Computed values

| formula | space group | method | net magnetic moment [μB per formula unit] |
|---|---|---|---|
| trigonal LaIrCl | P-3m1, #164 | r²SCAN | 0.00 |
| rhombohedral NH₄Lu₂Be₂F₁₁ | R3, #146 | r²SCAN | 0.00 |